{"formula": "Cu2GeS2Se", "sg": "Imm2, orthorhombic", "xc": "r2SCAN meta-GGA", "unit cell volume [Å³]": 231.9, "number of atoms in the cell": 12}
{"formula": "InAg2Sb", "sg": "Pmmm, orthorhombic", "xc": "SevenNet-l3i5 (machine-learned potential)", "conventional cell volume (Z = 1) [Å³]": 93.11}
{"formula": "Tl2PbCuF6", "sg": "P-1, triclinic", "xc": "r²SCAN+U", "unit cell volume [Å³]": 171.5, "number of atoms in the cell": 10, "volume per atom [Å³]": 17.15}
{"formula": "2H-molybdenum disulfide", "sg": "P6_3/mmc, hexagonal", "xc": "r²SCAN+D4", "unit cell volume (6 atoms) [Å³]": 110.0}
{"formula": "LiAg2Al3Te6", "sg": "P31m, trigonal", "xc": "r2SCAN meta-GGA", "unit cell volume [Å³]": 323.3, "number of formula units Z": 1}
{"formula": "rubidium auride", "sg": "P-4m2, tetragonal", "xc": "r2SCAN meta-GGA", "conventional cell volume (20 atoms) [Å³]": 730.4}
{"formula": "CuYS2", "sg": "Pnma", "xc": "DFT (PBEsol)", "volume of the conventional unit cell (16 atoms) [Å³]": 311.3}
{"formula": "Rb6Co2O5", "sg": "P4_2/mnm, tetragonal", "xc": "PBE+U", "unit cell volume [Å³]": 597.5, "number of formula units Z": 2}
{"formula": "HfTi3Se8", "sg": "P1, triclinic", "xc": "DFT (PBEsol)", "volume of the unit cell [Å³]": 248.7, "number of formula units Z": 1}
{"formula": "rock-salt CdTe", "sg": "Fm-3m", "xc": "PET-OMat-S (machine-learned potential)", "unit-cell volume (Z = 4) [Å³]": 230.9}
{"formula": "Sr2SiS4", "sg": "P21", "xc": "r²SCANh", "unit cell volume (14 atoms) [Å³]": 356.4, "volume per atom [Å³]": 25.46}
{"formula": "Sr2NaLaIr", "sg": "P4/mmm, tetragonal", "xc": "PET-MAD-S 1.6 (machine-learned potential)", "volume of the unit cell (5 atoms) [Å³]": 197.1}
{"formula": "Mn5Hg", "sg": "Cmmm, orthorhombic", "xc": "MACE-MPA-0 (machine-learned potential)", "cell volume V (12 atoms) [Å³]": 160.3, "volume per atom [Å³]": 13.36}
{"formula": "rutile tin dioxide", "sg": "P4_2/mnm, tetragonal", "xc": "DFT (PBE)", "unit cell volume [Å³]": 75.71, "number of formula units Z": 2}
{"formula": "RbSb3Te5", "sg": "Pnma, orthorhombic", "xc": "r²SCAN+rVV10", "unit cell volume [Å³]": 1304, "number of atoms in the cell": 36, "volume per atom [Å³]": 36.21}
{"formula": "Cs2Rb2HgSb2", "sg": "R-3m", "xc": "DFT-LDA", "volume of the unit cell (hexagonal axes) [Å³]": 974.4, "number of formula units Z": 3}
{"formula": "Ag2CdGeS4", "sg": "Pmn2_1, orthorhombic", "xc": "r²SCANh", "unit-cell volume (Z = 2) [Å³]": 367.5}
{"formula": "TiFePt3", "sg": "C2/c", "xc": "r2SCAN meta-GGA", "volume of the unit cell [Å³]": 295.0, "number of formula units Z": 4}
{"formula": "Ge2C", "sg": "P3m1", "xc": "DFT (PBEsol)", "unit-cell volume [Å³]": 179.1, "number of formula units Z": 4}
{"formula": "SrTh31", "sg": "Pm-3m, cubic", "xc": "r2SCAN meta-GGA", "conventional cell volume [Å³]": 1039, "number of formula units Z": 1}
{"formula": "NaNi2O4", "sg": "P2_1/m, monoclinic", "xc": "r2SCAN meta-GGA", "cell volume (14 atoms) [Å³]": 152.9, "volume per atom [Å³]": 10.92}
{"formula": "CdZr2Mo", "sg": "P4/mmm, tetragonal", "xc": "TM", "volume of the unit cell (4 atoms) [Å³]": 79.87}
{"formula": "SrCd2As2", "sg": "P-3m1, trigonal", "xc": "SevenNet-l3i5 (machine-learned potential)", "volume of the conventional unit cell (Z = 1) [Å³]": 133.1}
{"formula": "GaTeI", "sg": "Pmn2_1, orthorhombic", "xc": "DFT (PBE)", "cell volume V (6 atoms) [Å³]": 239.3}
{"formula": "NiAgCu4", "sg": "Cm, monoclinic", "xc": "EAM (force field)", "remark": "doubtful: it relaxed to a cell whose proportions differ from the given one's by over 8%", "cell volume (12 atoms) [Å³]": 155.0}
{"formula": "MgZn5S4Se2", "sg": "P3m1, trigonal", "xc": "r2SCAN meta-GGA", "unit cell volume [Å³]": 252.8, "number of atoms in the cell": 12}
{"formula": "CsUO3F", "sg": "P2_1/m, monoclinic", "xc": "r2SCAN meta-GGA", "unit cell volume [Å³]": 229.2, "number of formula units Z": 2}
{"formula": "ScGaAl2O6", "sg": "P-3m1, trigonal", "xc": "r2SCAN meta-GGA", "unit cell volume [Å³]": 99.57, "number of atoms in the cell": 10}
{"formula": "rutile titanium dioxide", "sg": "P4_2/mnm, tetragonal", "xc": "r2SCAN meta-GGA", "volume of the unit cell [Å³]": 62.70, "number of formula units Z": 2, "volume per atom [Å³]": 10.45}
{"formula": "CrIr5", "sg": "P-62m, hexagonal", "xc": "optB88-vdW", "unit cell volume [Å³]": 85.02, "number of atoms in the cell": 6}
{"formula": "Ca16SnGe15O48", "sg": "P-1, triclinic", "xc": "r²SCANh", "unit-cell volume [Å³]": 830.4, "number of formula units Z": 1}
{"formula": "La3AgSiS7", "sg": "P6_3, hexagonal", "xc": "SCAN", "volume of the unit cell (24 atoms) [Å³]": 551.5}